DFT results

crystal; space group; system; theory; result
Fm-3m Al(110) on C2/c LuNbO4(010); -; -; r2SCAN+rVV10; "shortest distance across the interface 1.83 Å; interfacial dipole shift 0.198 eV"
NaCd2MnBr8; P2/m; -; r2SCAN+U+rVV10; net spin moment 0.00 μ_B/atom
La3As2; P-3m1; -; r2SCAN+rVV10; "saturation magnetisation μ_0M_s 0.037 T; degree of spin polarisation at the Fermi energy -39 %"
Mg₃PtSc₄; P4/mmm, #123; -; r2SCAN; "log-log slope of magnetic moment versus volume 2.11; modulus of hydrostatic compression 59.7 GPa"
NiAl2Se4; R-3m; -; r2SCAN; average nickel spin moment with its induced spin polarisation included 1.88 μ_B
Hg₂MgS₃; Cc, #9; -; MACE-MPA-0 (machine-learned potential); average volume per atom 25.7 Å³ per atom
SrGeV2O8; C2/c; electrons; HSE06 with spin–orbit coupling; "absolute Seebeck coefficient S(T = 900 K) at doping level N = 1e+18 cm⁻³ -802 μV/K; absolute Seebeck coefficient S(T = 900 K) at doping level N = 1e+19 cm⁻³ -603 μV/K; absolute Seebeck coefficient S(T = 900 K) at doping level N = 1e+20 cm⁻³ -404 μV/K; absolute Seebeck coefficient S(T = 900 K) at doping level N = 1e+21 cm⁻³ -202 μV/K"
MnO₁₆P₄Sn₃; Pm, #6; -; r2SCAN+U; "electron effective mass along b 0.49 m_e; effective electron mass at 25° to the a* axis 1.6 m_e; electron effective mass along [101] 1.9 m_e"